r²SCAN run on CuSc8C4 in I4/m, tetragonal finished: elastic stiffness constant C11 = 120 GPa, elastic stiffness constant C12 = 70.9 GPa, elastic stiffness constant C13 = 61.2 GPa, elastic stiffness constant C33 = 201 GPa, elastic stiffness constant C44 = 42.8 GPa, elastic stiffness constant C66 = 65.4 GPa
r2SCAN+U run on Mn2FeSnO6 in P1 finished: elastic stiffness constant C45 = -1.2 GPa, elastic stiffness constant C46 = -11.0 GPa, elastic stiffness constant C56 = -10.8 GPa